Simulation summary

When Ti3ON3 (Cmcm) is calculated with r2SCAN, the net spin moment is 0.0 μB/atom.
When KU2Se6 (Pnma) is calculated with r2SCAN+rVV10 (remark: the magnetic order is undecided), the net spin moment is 0.0 μB/atom.
We ran PBEsol on MnCo2B4 (Immm) (spins up-up-down-down) and found that its net spin moment is 0.0 μB/atom.
We ran r2SCAN+rVV10 on LiLu2AgTe4 (P-4) and found that its net spin moment is 0.0 μB/atom.
We ran HSE06+D3 on Mn2ZnAs2 (P-3m1) (remark: D3 may have made this false; in its own antiferromagnetic order) and found that its net spin moment is 0.0 μB/atom.
We ran LDA on LiSi2N3 (Cmc21) and found that its net spin moment is 0.0 μB/atom.
When CoC4N2H4Cl2 (Cmmm) is calculated with r2SCAN+rVV10, the net spin moment is 0.0 μB/atom.
We ran r2SCAN on W2Mn3Au (P63/mmc) and found that its net spin moment is 0.4 μB/atom.